Calculated properties

Calculations on an atomically thin sheet of Nb$_{2}$Se$_{6}$Ti [C2/m] (1 monolayer) with rVV10 yield a cleavage energy E$_{cl}$ of 0.49 J/m2. Calculations on Al$_{5}$C$_{3}$N [P6$_{3}$/mmc] with DFT (r2SCAN) yield an electron Fröhlich coupling constant of 0.770, an electron polaron binding energy E$_{p}$ of 65 meV, an electron polaron mass of 0.42 m_0 and a mean polar LO phonon energy of 83 meV. Calculations on C17H16BrNO [P21] with hybrid DFT (HSE06) yield a theoretical E$_{gap}$ of 3.47 eV. Calculations on InMgTi [Pmmn] with DFT (r2SCAN) yield a 3d-projected electron count per Ti site in the occupied bands of 2.9, a centre of gravity of the occupied Ti 3d states with respect to the Fermi energy of -1.25 eV, a 5s-projected electron count per In site in the occupied bands of 1.4, a centre of gravity of the occupied In 5s states with respect to the Fermi energy of -6.06 eV, a 5p-projected electron count per In site in the occupied bands of 2.9 and a centre of gravity of the occupied In 5p states with respect to the Fermi energy of -2.89 eV.